[r2SCAN] tetragonal WNbC₂ (P4/mmm): unit cell volume (4 atoms) = 43.49 Å³
[optB88-vdW] trigonal PtSn₃S₈ (P3̄m1): unit-cell volume = 267.0 Å³, number of formula units Z = 1
[r2SCAN] hexagonal Tb₅Tl₃ (P6₃/mcm): cell volume (16 atoms) = 469.3 Å³, volume per atom = 29.33 Å³
[r2SCAN0] AlB2-type MgB2 (P6/mmm): volume of the unit cell = 28.44 Å³, number of atoms in the cell = 3
[r2SCAN] orthorhombic Ba₅In₉ (Cmcm): cell volume V (Z = 4) = 1895 Å³
[r2SCAN] hexagonal AlGe (P6₃/mmc): cell volume (Z = 2) = 90.76 Å³
[r2SCAN] Mo5Ge3 (P63/mcm): unit-cell volume (Z = 2) = 243.5 Å³
[PBEsol] triclinic Re₂As₃P₅ (P1): unit cell volume = 170.1 Å³, number of formula units Z = 1
[PET-OMat-S (machine-learned potential)] tetragonal Cr₃SnO (P4̄m2) (remark: doubtful): unit cell volume (5 atoms) = 82.33 Å³
[r2SCAN+U] triclinic Sr₂AgCuF₈ (P1̄): cell volume V (12 atoms) = 180.7 Å³, volume per atom = 15.06 Å³
[PBEsol] tetragonal lanthanum gallium oxide (I4/mcm): unit cell volume = 232.9 Å³, number of atoms in the cell = 20, volume per atom = 11.64 Å³
[r2SCAN] trigonal TiNb₂WC₄ (P3m1): unit cell volume (Z = 1) = 85.44 Å³, volume per atom = 10.68 Å³
[PBE] trigonal KTlBr₂ (P3̄m1): conventional cell volume (Z = 1) = 153.7 Å³, volume per atom = 38.44 Å³
[SevenNet-0 (machine-learned potential)] tetragonal SrYIn₄ (I4̄m2): unit cell volume = 359.1 Å³, number of formula units Z = 2
[PBE] pyrochlore yttrium dititanate: cell volume (Z = 8) = 1048 Å³, volume per atom = 11.91 Å³
[PBE] MnP-type nickel monosilicide (Pnma): unit cell volume = 97.72 Å³, number of atoms in the cell = 8
[r2SCAN] TmCuGe (P63mc) (remark: doubtful): unit cell volume (Z = 2) = 114.5 Å³
[LAK] cubic Li₂PdAl (F4̄3m): unit cell volume (16 atoms) = 229.8 Å³, volume per atom = 14.36 Å³
[PBEsol] orthorhombic AlGaNAs (Pmm2): unit cell volume (Z = 1) = 64.13 Å³, volume per atom = 16.03 Å³
[PBEsol] cubic strontium fluorotitanate (Fm3̄m): cell volume = 623.1 Å³, number of formula units Z = 4
[r2SCAN+D3(BJ)-ATM] orthorhombic Ag₂Al (Cmmm): volume of the unit cell (Z = 4) = 195.1 Å³
[PBE] anti-Ruddlesden-Popper Ca₄P₂O: unit-cell volume (Z = 2) = 307.4 Å³
[r2SCAN] triclinic RbZn₂(HPO₄)(PO₄) (P1̄): volume of the conventional unit cell (Z = 2) = 415.5 Å³
[rev-vdW-DF2] CaMgP2Te6 (R3): cell volume V (hexagonal axes) = 934.7 Å³, number of atoms in the cell = 30, volume per atom = 31.16 Å³
[PBEsol] orthorhombic BiSbOS₂ (Ima2): unit cell volume = 414.6 Å³, number of atoms in the cell = 20
[optB88-vdW] triclinic Cs₂Au₂ZrS₃Se (P1): cell volume = 265.3 Å³, number of atoms in the cell = 9, volume per atom = 29.47 Å³
[PBE] hexagonal Zr₃Cu₄Pb₂ (P6̄2m): unit cell volume = 168.7 Å³, number of formula units Z = 1
[PET-OMAD-S (machine-learned potential)] hexagonal Au₂InBi₂ (P6₃/mmc): volume of the conventional unit cell (10 atoms) = 257.9 Å³, volume per atom = 25.79 Å³
[r2SCAN] Sc6As3P2Te (C2/m): conventional cell volume (Z = 2) = 497.0 Å³
[PBEsol] BeZnTe2 (P3m1): cell volume V = 99.66 Å³, number of formula units Z = 1
[PET-OMat-S (machine-learned potential)] tetragonal Pd₃Ni₄Ge₄Si (I4mm): unit cell volume (24 atoms) = 338.2 Å³, volume per atom = 14.09 Å³
[BLYP] rhombohedral Sr₂SSe (R3m): conventional cell volume (hexagonal axes) = 373.4 Å³, number of formula units Z = 3